First-principles data

Compound; Space group; Theory; Result
BaSnAs; P4/nmm; r²SCAN+rVV10; "mean atoms-in-molecules (AIM) charge on Ba 1.33 e; mean atoms-in-molecules (AIM) charge on Sn 0.01 e; mean atoms-in-molecules (AIM) charge on As -1.34 e"
La6NiSn2; Fm-3m; r²SCAN; "mean atoms-in-molecules (AIM) charge on La 0.89 e; mean atoms-in-molecules (AIM) charge on Ni -1.52 e; mean atoms-in-molecules (AIM) charge on Sn -1.91 e"
ScSe; P63/mmc; r²SCAN; "mean atoms-in-molecules (AIM) charge on Sc 1.52 e; mean atoms-in-molecules (AIM) charge on Se -1.52 e"
Ca2CoRhN2; Pmmm; r²SCAN; "mean atoms-in-molecules (AIM) charge on Ca 1.44 e; mean atoms-in-molecules (AIM) charge on Co 0.25 e; mean atoms-in-molecules (AIM) charge on Rh -0.18 e; mean atoms-in-molecules (AIM) charge on N -1.48 e"
NaAg(CN)2; C2/c; r²SCAN; "mean atoms-in-molecules (AIM) charge on Na 0.90 e; mean atoms-in-molecules (AIM) charge on Ag 0.44 e; mean atoms-in-molecules (AIM) charge on C 0.86 e; mean atoms-in-molecules (AIM) charge on N -1.53 e"
C6H5AgN2S; P2_12_12_1; r²SCAN+rVV10; "mean atoms-in-molecules (AIM) charge on Ag 0.57 e; mean atoms-in-molecules (AIM) charge on C 0.26 e; mean atoms-in-molecules (AIM) charge on N -1.34 e; mean atoms-in-molecules (AIM) charge on H 0.08 e; mean atoms-in-molecules (AIM) charge on S 0.17 e"
Ag2Zn2Al; C2/c; r²SCAN; "mean atoms-in-molecules (AIM) charge on Ag -0.53 e; mean atoms-in-molecules (AIM) charge on Zn 0.05 e; mean atoms-in-molecules (AIM) charge on Al 0.96 e"
Sc5Pd4Cu; P4/mmm; r²SCAN; "mean atoms-in-molecules (AIM) charge on Sc 1.58 e; mean atoms-in-molecules (AIM) charge on Pd -1.61 e; mean atoms-in-molecules (AIM) charge on Cu -1.44 e"
Cs2CoFeSe4; Fddd; r²SCAN+rVV10; "mean atoms-in-molecules (AIM) charge on Cs 0.81 e; mean atoms-in-molecules (AIM) charge on Co 0.73 e; mean atoms-in-molecules (AIM) charge on Fe 0.97 e; mean atoms-in-molecules (AIM) charge on Se -0.83 e"
VFeSi2; Immm; r²SCAN; "mean atoms-in-molecules (AIM) charge on V 1.03 e; mean atoms-in-molecules (AIM) charge on Fe -0.56 e; mean atoms-in-molecules (AIM) charge on Si -0.24 e"
ZrSn2; Fddd; r²SCAN; "mean atoms-in-molecules (AIM) charge on Zr 1.24 e; mean atoms-in-molecules (AIM) charge on Sn -0.62 e"
V6Ge2B; P-62m; r²SCAN; "mean atoms-in-molecules (AIM) charge on V 0.71 e; mean atoms-in-molecules (AIM) charge on Ge -1.29 e; mean atoms-in-molecules (AIM) charge on B -1.69 e"
Na4Sn2Si3O12; R-3c; r²SCAN; "mean atoms-in-molecules (AIM) charge on Na 0.89 e; mean atoms-in-molecules (AIM) charge on Sn 2.70 e; mean atoms-in-molecules (AIM) charge on Si 3.32 e; mean atoms-in-molecules (AIM) charge on O -1.58 e"
DyCo4B4; P42/nmc; r²SCAN; "mean atoms-in-molecules (AIM) charge on Dy 1.68 e; mean atoms-in-molecules (AIM) charge on Co 0.01 e; mean atoms-in-molecules (AIM) charge on B -0.43 e"
Pd3CrSe4; P-43m; r²SCAN; "mean atoms-in-molecules (AIM) charge on Pd 0.08 e; mean atoms-in-molecules (AIM) charge on Cr 1.06 e; mean atoms-in-molecules (AIM) charge on Se -0.33 e"
Pd2CuZn3; P-3m1; r²SCAN; "mean atoms-in-molecules (AIM) charge on Pd -0.57 e; mean atoms-in-molecules (AIM) charge on Cu -0.04 e; mean atoms-in-molecules (AIM) charge on Zn 0.39 e"
La4IrPSe2; P2/m; r²SCAN+rVV10; "mean atoms-in-molecules (AIM) charge on La 1.61 e; mean atoms-in-molecules (AIM) charge on Ir -1.90 e; mean atoms-in-molecules (AIM) charge on P -1.79 e; mean atoms-in-molecules (AIM) charge on Se -1.37 e"
Ta2Cr3Ge; R-3m; r²SCAN; "mean atoms-in-molecules (AIM) charge on Ta 0.69 e; mean atoms-in-molecules (AIM) charge on Cr -0.10 e; mean atoms-in-molecules (AIM) charge on Ge -1.07 e"
Cu2Ga3; C2/c; r²SCAN; "mean atoms-in-molecules (AIM) charge on Cu -0.24 e; mean atoms-in-molecules (AIM) charge on Ga 0.16 e"
BaPtInSn2; Imm2; r²SCAN; "mean atoms-in-molecules (AIM) charge on Ba 1.26 e; mean atoms-in-molecules (AIM) charge on Pt -1.34 e; mean atoms-in-molecules (AIM) charge on In 0.25 e; mean atoms-in-molecules (AIM) charge on Sn -0.09 e"
CsCaSbI6; P312; r²SCAN+rVV10; "mean atoms-in-molecules (AIM) charge on Cs 0.84 e; mean atoms-in-molecules (AIM) charge on Ca 1.52 e; mean atoms-in-molecules (AIM) charge on Sb 1.10 e; mean atoms-in-molecules (AIM) charge on I -0.58 e"
Tl3Bi2InSe6; C2/m; r²SCAN+rVV10; "mean atoms-in-molecules (AIM) charge on Tl 0.55 e; mean atoms-in-molecules (AIM) charge on Bi 1.14 e; mean atoms-in-molecules (AIM) charge on In 1.23 e; mean atoms-in-molecules (AIM) charge on Se -0.86 e"
K2CdCrCl6; P2_1/c; r²SCAN+U+rVV10; "mean atoms-in-molecules (AIM) charge on K 0.87 e; mean atoms-in-molecules (AIM) charge on Cd 1.21 e; mean atoms-in-molecules (AIM) charge on Cr 1.41 e; mean atoms-in-molecules (AIM) charge on Cl -0.73 e"
Nb2O3F3; R-3m; r²SCAN; "mean atoms-in-molecules (AIM) charge on Nb 2.80 e; mean atoms-in-molecules (AIM) charge on O -1.11 e; mean atoms-in-molecules (AIM) charge on F -0.76 e"